DFT results

Crystal, Space group, Theory, Remark, Net magnetic moment [μB/formula unit]
MnPdSb, No. 119, GGA-PBEsol, not the ground state, 0.00
Ru2AlB2, Cmmm, r²SCAN, -, 0.00
Ru3Pd, P63/mmc, r²SCAN, -, 0.00
AsInSe, No. 62, r2SCAN+rVV10, -, 0.00
ClF₈P, No. 15, r2SCAN+rVV10, -, 0.00
Ga₃MoN₂₀O₅₆, No. 1, r2SCAN+rVV10, the magnetic order is undecided, 1.00
Ni₇Si, No. 225, r²SCAN, -, 3.75
FePTa, No. 189, r²SCAN, -, 0.00
LiSi2P3, Cc, r2SCAN+rVV10, -, 0.00
Hf2VS4Te2, C2/m, r2SCAN+D3(BJ), another spin order may be lower, 1.53
Al₂GaP₃, No. 115, r2SCANh, -, 0.00
AgCuF₆, No. 149, DFT-LDA, -, 0.00
N₃Ni₁₂Zn₄, No. 229, r²SCAN, the magnetic order is undecided, 1.34
KNa₂O₂Rb, No. 51, r²SCAN, -, 0.00
Cu3GeO4, Cm, rVV10, -, 0.98
FeNi₂Pt, No. 47, GGA-PBE, another spin order may be lower, 4.35
EuNd₂S₄, No. 122, r2SCAN+rVV10, 4f moments left out; the magnetic order is undecided, 7.0
BaOsP₂Ta, No. 119, r²SCAN, -, 0.00
FeGeNb, No. 38, r²SCAN, -, 0.00
CaPdSn2, Cmcm, GGA-PBE, -, 0.00
GaLiSiTe₄, No. 82, r²SCAN, -, 0.00
BiCrPbSe₆Sr, No. 216, GGA-PBE, another spin order may be lower, 2.58
Al₂BaPd₂, No. 129, GGA-PBEsol, -, 0.00
As₁₆Sb₃Si₄Te₁₂Y, No. 1, r²SCAN, -, 0.00